First-principles data

crystal & symmetry & method & remark & total magnetic moment [μB/formula unit] \\
\hline
rhombohedral Y$_3$Ir$_7$B$_2$ & R$\bar{3}$m, #166 & r2SCAN & - & 0.00 \\
chalcopyrite AgGaS2 & I-42d & r2SCAN & - & 0.00 \\
Mn$_{6}$Sn$_{6}$Y & P6/mmm, hexagonal & r2SCAN & the magnetic order is undecided & 20.81 \\
K3In2 & P4132 & r2SCAN & - & 0.00 \\